Calculated properties

[HSEsol] Pb1 S4 Sc2 in No. 62: unit cell volume (28 atoms) = 586.9 Å³
[r2SCAN meta-GGA] Hg1 Pb1 Se2 in No. 164: unit cell volume (4 atoms) = 107.6 Å³, volume per atom = 26.89 Å³
[r2SCAN meta-GGA] Cu4 Ni2 Se4 Tl1 in No. 12: unit cell volume (Z = 2) = 406.8 Å³
[DFT (PBE)] Sc1 Te1 in No. 194: unit cell volume = 206.3 Å³, number of formula units Z = 4
[r2SCAN meta-GGA] D022 VAl3 in I4/mmm: unit cell volume (8 atoms) = 115.5 Å³
[r2SCAN meta-GGA] Zr2CN in R-3m: unit cell volume (hexagonal axes) = 150.8 Å³, number of atoms in the cell = 12
[DFT (PBEsol)] Ga6AlInO12 in P1: unit cell volume (20 atoms) = 215.9 Å³
[r2SCAN meta-GGA] Lu2 N8 Sc4 W1 in No. 8: unit cell volume (30 atoms) = 373.2 Å³
[vdW-DF-cx] Ag1 Pd2 in No. 139: unit cell volume (6 atoms) = 92.11 Å³
[DFT (PBEsol)] altaite (PbTe): unit cell volume (Z = 4) = 267.5 Å³, volume per atom = 33.43 Å³
[PET-OMat-S (machine-learned potential)] Ga4AlAs2Sb3 in R3m: unit cell volume (hexagonal axes) = 828.6 Å³, number of formula units Z = 3
[PBE+D3(BJ)] Al1 B2 P3 in No. 156: unit cell volume (Z = 2) = 182.6 Å³
[DFT-LDA] Ga1 Mg1 Ni1 Sr1 in No. 160: unit cell volume (hexagonal axes) = 257.7 Å³, number of atoms in the cell = 12
[DFT (PBE)] Co2 Cu1 Ni2 Pd3 in No. 25: unit cell volume = 102.6 Å³, number of atoms in the cell = 8, volume per atom = 12.83 Å³
[r2SCAN meta-GGA] Cs1 La1 O2 in No. 160: unit cell volume (hexagonal axes) = 255.1 Å³, number of formula units Z = 3
[r2SCANh] Ir2 K6 O9 in No. 59: unit cell volume (Z = 2) = 595.3 Å³, volume per atom = 17.51 Å³
[r2SCAN meta-GGA] cubic ZrO2: unit cell volume = 131.8 Å³, number of atoms in the cell = 12
[DFT-LDA] HfTiWSn in P4mm: unit cell volume = 70.96 Å³, number of atoms in the cell = 4
[r2SCAN meta-GGA] F3 In1 Ta1 in No. 1: unit cell volume = 1400 Å³, number of atoms in the cell = 80
[DFT (PBE)] Mg1 O1 S1 Sr1 in No. 160: unit cell volume (hexagonal axes) = 216.6 Å³, number of formula units Z = 3
[r2SCAN meta-GGA] Al1 As3 Ga3 Sb1 in No. 8: unit cell volume = 388.6 Å³, number of formula units Z = 2, volume per atom = 24.29 Å³
[r2SCAN meta-GGA] Al6 Co1 Ga2 in No. 189: unit cell volume (Z = 1) = 140.2 Å³
[r2SCAN+rVV10] C5H3N3 in No. 19: unit cell volume = 464.2 Å³, number of atoms in the cell = 44, volume per atom = 10.55 Å³
[r2SCAN+D3(BJ)-ATM] C6H6Br2N2O in No. 2: unit cell volume (Z = 2) = 404.9 Å³
[PET-OMAD-S+D3(BJ) (machine-learned potential)] S2 Se2 Te1 Zn5 in No. 44: unit cell volume (20 atoms) = 426.9 Å³
[PET-OMAD-S (machine-learned potential)] defect chalcopyrite CdGa2S4 in I-4: unit cell volume = 310.8 Å³, number of atoms in the cell = 14, volume per atom = 22.20 Å³
[HSE06 hybrid DFT] Al1 Cu1 S4 Sn1 in No. 82: unit cell volume (Z = 2) = 309.1 Å³, volume per atom = 22.08 Å³
[DFT-LDA] As2 Cd1 O6 in No. 162: unit cell volume = 97.16 Å³, number of formula units Z = 1
[r2SCAN+rVV10] Mg(ClO2)2 in P21/m: unit cell volume (14 atoms) = 206.9 Å³, volume per atom = 14.78 Å³
[r2SCAN meta-GGA] Eu1 Os2 Si2 in No. 139: unit cell volume = 174.0 Å³, number of formula units Z = 2, volume per atom = 17.40 Å³
[r2SCAN+U] Co3 F12 Li2 in No. 1: unit cell volume = 178.3 Å³, number of formula units Z = 1, volume per atom = 10.49 Å³
[r2SCAN meta-GGA] Hf1 In3 in No. 69: unit cell volume = 352.8 Å³, number of atoms in the cell = 16, volume per atom = 22.05 Å³